Computed values

| compound | symmetry | case | theory | result |
|---|---|---|---|---|
| Al4PAs2Sb | #25 | - | r²SCAN | min. optical phonon freq. at Γ (imag. as negative) 75.97 1/cm; orientation-averaged phonon thermal conductivity at 300 K 37.07 W m-1 K-1; directionally averaged lattice thermal conductivity at 300 K without isotope scattering 37.51 W m-1 K-1 |
| ZrVO4F | #12 | 300 K | r²SCAN | κL along a 3.1 W m-1 K-1; phonon thermal conductivity along b 2.4 W m-1 K-1; κL along c 2.9 W m-1 K-1 |
| cadmium gallium telluride (Cd3Ga2Te6) | #5 | - | r²SCAN+rVV10 | electron band mass 0.15 m₀ |
| thallium titanium fluoride (Tl2TiF6) | #164 | mobile holes (h⁺) | r²SCAN + spin-orbit coupling | thermoelectric power at 300 K and a carrier density of 1e+18 cm⁻³ 716 μV/K; thermoelectric power at 300 K and a carrier density of 1e+19 cm⁻³ 518 μV/K; thermoelectric power at 300 K and a carrier density of 1e+20 cm⁻³ 324 μV/K; thermoelectric power at 300 K and a carrier density of 1e+21 cm⁻³ 151 μV/K |
| Rb3Sr2SbO6 | C2/m | 121Sb Mössbauer spectrum | r²SCAN | δIS (Sb, rel. to InSb) 7.26 mm/s; e²qQ for Sb -0.65 mm/s; EFG Vzz (Sb) 1.49 ×10²¹ V/m²; ηQ(Sb) 0.35 |
| RbCuCl2 | R-3m | - | r²SCAN + spin-orbit coupling | band gap Eg including spin-orbit coupling (r2SCAN) 3.36 eV |
| ordered Hf0.5Zr0.5O2 | #65 | P = 12 GPa | LDA | cell volume per atom 12 Å³ per atom |
| Ca4AgAuO6 | Cmcm | at 20 GPa | M08-SO | theoretical smallest direct gap 5.654 eV |